| formula | symmetry | functional | remark | result |
|---|---|---|---|---|
| MgCN2 | P6_3/mmc | r²SCAN | - | unit cell volume (8 atoms) 86.39 Å³ |
| Mg2Hg3S4Se | R3m | LDA | - | cell volume (hexagonal axes) 734.4 Å³; number of formula units Z 3 |
| HfZrS4 | P2/m | r2SCAN+rVV10 | - | cell volume 135.2 Å³; number of atoms in the cell 6 |
| NaGeH3 | P2_1/m | r2SCAN+D3(BJ)-ATM | - | unit cell volume (Z = 2) 133.7 Å³; volume per atom 13.37 Å³ |
| Cs2NbCl4Br2 | I4/mmm | r²SCAN | - | unit cell volume (18 atoms) 585.2 Å³; volume per atom 32.51 Å³ |
| IrRu | P4/mmm | PBE | - | cell volume 28.28 Å³; number of atoms in the cell 2 |
| RuNiPtGa | F-43m | MACE-MPA-0 (machine-learned potential) | - | unit cell volume 223.1 Å³; number of atoms in the cell 16; volume per atom 13.94 Å³ |
| β-Sn3N4 | - | PBE+D3(BJ) | - | cell volume 240.9 Å³; number of atoms in the cell 14 |
| TlInSe2O6F2 | Pm | r2SCAN+D3(BJ)-ATM | - | unit cell volume 185.2 Å³; number of formula units Z 1; volume per atom 15.43 Å³ |
| Pt7In | Fm-3m | HSEsol+SOC | - | volume of the unit cell 487.3 Å³; number of formula units Z 4 |
| Sr2PdAu5Ga2 | P4mm | r²SCAN | - | volume of the conventional unit cell 219.3 Å³; number of formula units Z 1 |
| Sr16GaRh7Ta8O48 | I4/m | r2SCANh | - | volume of the unit cell (Z = 2) 1982 Å³ |
| YNiSn | Pnma | r²SCAN | - | unit-cell volume (Z = 4) 243.0 Å³ |
| Rb3Gd2O5 | P2/m | r²SCAN | - | cell volume 367.6 Å³; number of atoms in the cell 20; volume per atom 18.38 Å³ |
| Pd3Au7 | C2/m | r²SCAN | - | cell volume V 333.8 Å³; number of atoms in the cell 20 |
| Pt14CuIn | Amm2 | r²SCAN | - | unit cell volume 490.9 Å³; number of formula units Z 2 |
| Ti2ON2 | P1 | r²SCAN | - | unit cell volume 419.2 Å³; number of atoms in the cell 40 |
| BaFe2PbO6 | P4/mmm | PBE | - | unit-cell volume 121.2 Å³; number of atoms in the cell 10 |
| TiV3Al2C2 | P3m1 | PET-OMat-S (machine-learned potential) | - | volume of the unit cell 99.86 Å³; number of formula units Z 1 |
| Co2Ni2GeSi3 | Fmm2 | PET-OMat-S (machine-learned potential) | doubtful: it relaxed to a cell whose proportions differ from the given one's by over 8% | unit cell volume 379.5 Å³; number of atoms in the cell 32 |
| half-Heusler LiZnN | - | SCAN | - | unit cell volume 114.5 Å³; number of formula units Z 4 |
| Ni3Ge2 | Cmcm | r²SCAN | - | unit cell volume (Z = 16) 974.4 Å³ |
| Co3Ag2Cu2 | Cm | MACE-MPA-0 (machine-learned potential) | - | unit-cell volume (14 atoms) 188.5 Å³; volume per atom 13.46 Å³ |
| BiCu2O2(PO4) | Pnma | r2SCAN+U | - | unit cell volume (40 atoms) 477.6 Å³; volume per atom 11.94 Å³ |
| Sr2CuO2I | Pmmn | r2SCAN+rVV10 | - | unit-cell volume 299.6 Å³; number of formula units Z 2 |
| 19H-SiC | - | non-SCC DFTB (tight binding) | - | unit cell volume 400.7 Å³; number of formula units Z 19 |
| WRu2Cu | Ama2 | r²SCAN | - | unit cell volume 217.5 Å³; number of atoms in the cell 16 |
| Sr3La2Bi2Sc2O7 | I4/mmm | r²SCAN | - | volume of the conventional unit cell 631.4 Å³; number of formula units Z 2 |
| Ag4OF2 | I4/mmm | r²SCAN | - | unit cell volume (14 atoms) 226.5 Å³ |
| Ag2Ta4O11 | R-3c | r²SCAN | - | conventional cell volume (hexagonal axes, Z = 6) 1235 Å³ |
| MgRuO4F | C2/m | HISS | - | conventional cell volume (Z = 4) 429.8 Å³ |
| B2 ScZn | Pm-3m | PBEsol | - | cell volume V 35.98 Å³; number of formula units Z 1 |